DFT results

formula & symmetry & system & functional & remark & result \\
\hline
Fe1 Hf1 Ir4 Zn2 & No. 123 & - & r²SCAN & - & magnitude of the Fe spin magnetic moment with spin-orbit coupling 3.40 μ_B; magnitude of the Ir spin magnetic moment with spin-orbit coupling 0.26 μ_B; net spin magnetisation including spin-orbit coupling 4.27 μB per formula unit \\
In2 Pd3 Pt1 Te6 & No. 164 & - & r2SCAN+rVV10 & - & average net Bader charge per Pd atom -0.35 e; average net Bader charge per Pt atom -0.41 e; average net Bader charge per In atom 0.62 e; average net Bader charge per Te atom 0.03 e \\
Sr2GeO4 (strontium orthogermanate) & No. 14 & As_Ge, at the allowed chemical potentials that minimize its formation energy & r2SCAN with HSE06 band edges & - & ΔE_f(q = +1) with the Fermi energy at the VBM -3.28 eV; ΔE_f(q = -1) with the Fermi energy at the VBM 4.77 eV \\
orthorhombic manganese germanium nitride & - & - & r²SCAN & - & atomic volume 11.8 A^3/atom \\
Au3 Rb2 & No. 71 & - & r²SCAN & - & bulk resistivity at room temperature 18.0 μΩ-cm \\
TlVO3 & Pbcm & - & GW (G₀W₀@r2SCAN) & - & quasiparticle weight at the valence band maximum 0.75; Z_CBM 0.73 \\
Hg2 Mg1 Se3 & No. 44 & Se_Hg & HSE06 & further charges may be stable & transition level ε(2+/+) measured from the VBM 0.23 eV; transition level ε(2+/+) measured down from the CBM 0.74 eV; transition level ε(+/0) measured from the VBM 0.40 eV; transition level ε(+/0) measured down from the CBM 0.57 eV \\
Fe3 Ni1 O24 P6 Sn2 & No. 146 & - & HSE06 & - & computed E_g 1.09 eV \\
C1 W2 Zr1 & No. 194 & - & HSE06 & - & average DOS within approximately ±0.2 eV of the Fermi level 0.568 states/eV per atom \\
Br2 Cl1 In1 Mn1 & No. 11 & - & r2SCAN+U+rVV10 & - & conduction-band effective mass 1.10 m_0 \\
AlAs0.875P0.125/In0.3125Al0.625Ga0.0625As on In0.6875Al0.3125P(110) & - & - & HSE06+SOC & - & conduction band lineup (In0.3125Al0.625Ga0.0625As measured from AlAs0.875P0.125) 0.138 eV; valence band lineup (AlAs0.875P0.125 measured from In0.3125Al0.625Ga0.0625As) -0.246 eV; computed band gap of AlAs0.875P0.125 1.902 eV; computed band gap of In0.3125Al0.625Ga0.0625As 1.794 eV \\
Ca1 Ge1 O5 Zr1 & No. 15 & (001) plane strained biaxially by -1.6% & r²SCAN & - & lowest optical-branch frequency at the BZ center (negative for an imaginary mode) -50.98 cm^-1; direction-averaged optical dielectric constant 3.635; static refractive index n(0) averaged over directions 1.907 \\